Computed values

the (010) UFeSi surface in Pnma (t_film = 7.7 Å) was studied in r2SCAN, where its density of states within about 0.2 eV of the Fermi energy equals 1.292 states/eV per atom. Within r2SCAN, PdGeO3 in Pnma is found to have a total magnetic moment per atom of 0.0 μ_B/atom. Within r2SCAN, V2CuSn in P21/m (remark: the magnetic order is undecided) is found to have a total magnetic moment per atom of 0.0 μ_B/atom. CaRu2As2 in I4/mmm was studied in r2SCAN + spin-orbit coupling (remark: The undoped crystal's own electrons and holes change the coefficient by 10 μV/K or more up to 10²¹ per cm³ at 300 K, up to 10²¹ at 600 K and up to 10²¹ at 900 K, and the second set's often at heavier doping and lower temperature too. Those values, of which some even have their sign reversed, hang on the overlap, and on giving electrons and holes the same relaxation time. r2SCAN can close a real gap. HSE06 gives these bands no gap), where its undoped thermopower at 300 K with ∇T along a equals -1 μV/K, its undoped thermopower at 600 K with ∇T along a equals -3 μV/K, its undoped thermopower at 900 K with ∇T along a equals -3 μV/K, its Sc (undoped, 300 K) equals -2 μV/K, its Sc (undoped, 600 K) equals -3 μV/K and its Sc (undoped, 900 K) equals -5 μV/K. Within r2SCAN, SrMg3Ag9 in C2/m is found to have a mean Sr Bader volume of 19.5 Å^3, a mean Mg Bader volume of 6.6 Å^3 and a mean Ag Bader volume of 24.0 Å^3. WFe5 in P4/mmm was studied in r2SCAN, where its average Bader charge of W equals 0.23 e and its average Bader charge of Fe equals -0.05 e. Within r2SCAN, Tl3Cr2HfS6 in C2/m is found to have a Vzz(Cr) of -0.34 ×10²¹ V/m², an asymmetry parameter η of the Cr EFG tensor of 0.45, a magnitude of e²qQ/h at the Cr site of 1.22 MHz, a highest Cr NQR frequency of 0.631 MHz, a Vzz(Hf) of 3.90 ×10²¹ V/m² and an asymmetry parameter η of the Hf EFG tensor of 0.11. Within r2SCAN, La3Ni4Al2 in C2/m is found to have an electron occupation of the 3p subshell per aluminum atom of 2.3 and a centroid of the occupied Al 3p PDOS (EF = 0) of -2.47 eV.